Computed values

DD-RSH-CAM run on ZnCdSe2 (space group P3m1), Li-for-Zn substitution finished: (-/0) defect level above the top of the valence band = 0.11 eV, (-/0) defect level below the bottom of the conduction band = 2.20 eV
vdW-DF3-opt1 run on TlScS2 (space group R-3m) finished: E_f = -1.5 eV atom⁻¹
r²SCAN run on (103) GaMn2YGe surface (space group I4mm) finished: surface energy γ = 1.2 J/m^2
r2SCAN+rVV10 run on BiNa2K4P (space group P-6m2) finished: electron DOS mass m_de = 0.13 m_0, N_C (300 K) = 1.2e+18 cm^-3, energy separation between the two lowest conduction bands = 1.96 eV, hole mass = 1.9 m_0, hole DOS mass m_dh = 3.8 m_0, valence band effective density of states N_v at 300 K = 1.9e+20 cm^-3
r2SCAN+rVV10 run on Ge30Sb10Se60 glass (remark: a learned potential made the glass; this method failed its lab check; its conductivities tend to be low) finished: κ_AF at 600 K = 0.171 W/(m K)
HSE06+SOC run on MgSeTe (Te fraction 0.1875)–GaSb heterointerface, coherently strained to (110)-oriented GaSb finished: barrier height for holes going from MgSe0.8125Te0.1875 to GaSb = -2.007 eV, theoretical bandgap of MgSe0.8125Te0.1875 = 2.832 eV, theoretical bandgap of GaSb = 0.593 eV
r²SCAN run on Ag2CaGe2 (space group I4/mmm) finished: coefficient of thermal expansion (CTE) in the a direction at 300 K = 23.0 ppm/°C, coefficient of linear thermal expansion (CLTE) parallel to b at 300 K = 23.0 ppm/°C, linear thermal expansion coefficient along the c axis at 300 K = 10.5 ppm/°C
r2SCAN shifted to the HSE06 gap run on CuLiKF6 (space group C2/m) finished: n (λ = 589 nm, E nearly ⊥ ab) = 0.64, n_b(589 nm) = 2.10, refractive index for 589 nm light polarised at an angle of 5° to the a-axis = 2.26
r²SCAN run on BiRh4La2Sb3 (space group P-4m2) finished: unsigned quadrupole coupling constant (QCC) of Bi = 401 MHz, highest zero-field quadrupole resonance frequency of the Bi nuclei = 66.9 MHz
r2SCAN+rVV10 run on film of P-3m1 BaMg2As2 (10-11) on Cmce Ba2PdF6 (111), lattice match 2 finished: ideal work of separation (W_sep) = 0.755 J/m^2, minimum interfacial distance = 1.95 angstrom, interface dipole = 0.913 eV
r²SCAN run on chalcopyrite cadmium germanium phosphide finished: G_VRH = 39.20 GPa, polycrystalline Young's modulus (Hill) = 100.0 GPa, C11 = 113.4 GPa, C12 = 53.94 GPa, C13 = 58.55 GPa
r²SCAN run on GaBAs2 (space group R3m), at 7.5 GPa finished: mean atomic volume = 17 Å^3/atom
r2SCAN+SOC run on SbOF3 (space group P-1), hole transport (remark: The holes are so heavy that they may hop rather than move in bands, which the calculation assumes) finished: absolute Seebeck coefficient S(T = 600 K) at doping level N = 1e+18 cm⁻³ = 801 μV/K, absolute Seebeck coefficient S(T = 600 K) at doping level N = 1e+19 cm⁻³ = 602 μV/K, absolute Seebeck coefficient S(T = 600 K) at doping level N = 1e+20 cm⁻³ = 404 μV/K, absolute Seebeck coefficient S(T = 600 K) at doping level N = 1e+21 cm⁻³ = 204 μV/K
r2SCAN with HSE06 band edges run on lithium calcium germanate (Li2CaGeO4) (space group I-42m), vacant Ge site, in the growth that favours it most (remark: further charges may be stable) finished: formation energy at the VBM for charge state +4 = 1.87 eV, formation energy at the VBM for charge state +3 = 1.09 eV, formation energy at the VBM for charge state +2 = 1.31 eV, formation energy at the VBM for charge state +1 = 2.90 eV, formation energy at the VBM for charge state 0 = 5.26 eV, formation energy at the VBM for charge state -1 = 8.49 eV
PBEsol run on Cd2Br3Cl3 (space group C2) finished: mean atomic volume = 35 Å^3/atom
r²SCAN run on Sn3Au8Ba3 (space group C2/m) finished: plasma frequency = 3.67 eV, √⟨v_F²⟩ = 5.66 ×10⁵ m/s, ρ_0 × λ = 21.8 ×10⁻¹⁶ Ω m², minimum plasma frequency = 3.08 eV, maximum plasma frequency = 4.38 eV, ρλ product along the best axis = 15.3 ×10⁻¹⁶ Ω m²
r²SCAN run on (001) PbW2 surface (space group I4/mmm) finished: surface energy γ = 0.3 J/m^2
r²SCAN run on Rh3Ni3Hf2 (space group Pmmm) finished: E_f = -0.7 eV atom⁻¹
r²SCAN run on GaMg2Li (space group Fm-3m) finished: plasma frequency = 3.84 eV, √⟨v_F²⟩ = 6.76 ×10⁵ m/s, ρ_0 × λ = 23.8 ×10⁻¹⁶ Ω m²
HSE06 run on TiNbMoAl (space group P4mm), +5.4% shear strain between [001] and [110] finished: D(E) averaged from about 0.2 eV below to about 0.2 eV above E_F = 0.303 states/eV per atom, Fermi velocity averaged over the Fermi surface = 3.482 10⁵ m/s, E_strain = 11.90 meV/atom, shear stress σ_s = 4.385 GPa
r2SCAN+rVV10 run on C12H9EuN2O8 (space group Cc) finished: valence band edge splitting ΔE_v between spin channels = 0.01 eV, onset of opposite-spin states above the bottom of the conduction band = 2.40 eV
r2SCAN+D3(BJ) run on cesium tellurite (Cs2TeO3) (space group P321) finished: lowest ω_opt(Γ) (< 0 if imaginary) = 47.32 cm^-1, ⟨ε_∞⟩ = 2.850, long-wavelength refractive index n_∞ averaged over polarisation directions = 1.688, refractive index difference n_e − n_o = -0.036
r²SCAN run on glassy Ti43Zr30Si27 (remark: a learned potential made the glass) finished: electrical resistivity at 300 K from the Kubo-Greenwood formula = 199 micro-ohm cm
r²SCAN run on Fe3Ti2Si4 (space group Cmce) finished: V_zz at the Ti nucleus = -3.51 ×10²¹ V/m², asymmetry parameter of the electric field gradient at Ti = 1, unsigned quadrupole coupling constant (QCC) of Ti = 21.0 MHz, highest zero-field quadrupole resonance frequency of the Ti nuclei = 4.01 MHz